CrFO3Se (P21/c) by DFT (r2SCAN) (remark: another spin order may be lower) -> total spin moment 3.0 μB/formula unit
Bi2KRbSn2 (P3m1) by hybrid DFT (HSE06) -> total magnetic moment per formula unit 0.00 μB
Au4Mn (C2/m) by DFT-PBEsol (remark: not the ground state) -> magnetic moment 0.00 μB per formula unit
CO4Ti8 (P-4m2) by r2SCAN+rVV10 -> magnetic moment 0.00 μB per formula unit
Cr2Pd3Ir3 (Fmmm) by DFT (r2SCAN) (remark: another spin order may be lower) -> total spin moment per formula unit 4.19 μB
Ag5Ni3 (Cmmm) by DFT (r2SCAN) -> net moment 0.00 μB/formula unit
PbU2O2 (I4/mmm) by DFT (r2SCAN) -> magnetic moment 0.00 μB/formula unit
BIr3Ru (P3m1) by DFT (r2SCAN) -> net moment per formula unit 0.00 μB
Al2CoSi (P-3c1) by DFT (r2SCAN) -> total magnetic moment 0.00 μB per formula unit
Cs2F6MnNi (R3m) by PBE+U (remark: another spin order may be lower) -> total magnetic moment 2.0 μB/formula unit
W2Al3Ge (P1) by DFT (r2SCAN) -> total magnetic moment per formula unit 0.00 μB
BaEuNbNdO6 (P-1) by DFT (r2SCAN) (remark: 4f moments left out) -> magnetic moment 0.00 μB/formula unit
Nb4O15Sr3Ti (Pc) by DFT (r2SCAN) -> magnetic moment per formula unit 0.00 μB
MoGaOI4 (C2) by rVV10 (remark: another spin order may be lower) -> magnetic moment 1.00 μB/formula unit
Cu5Ir3 (P4/n) by DFT (r2SCAN) -> net magnetic moment per formula unit 0.00 μB
F6FeHgLi (P-31c) by PBE+U -> magnetic moment per formula unit 0.00 μB